DFT results

Within DFT-r2SCAN, Ba3RhN3 in P63/m is found to have a resistivity × MFP, worst axis of 392 ×10⁻¹⁶ Ω m² and a current spin polarization of 36 %.